First-principles data

With r2SCAN meta-GGA, we obtain for Ca1 Cu2 Ga2 Mg1 in P-3m1, no. 164 a reflectance at 450 nm of 58 %, a reflectance at 550 nm of 46 %, a reflectance at 633 nm of 69 % and a reflectance at 650 nm of 71 %.
Calculations on Bi1 I1 Sr2 in R-3m, no. 166 with HSE06 hybrid DFT yield a calculated band gap of 1.60 eV.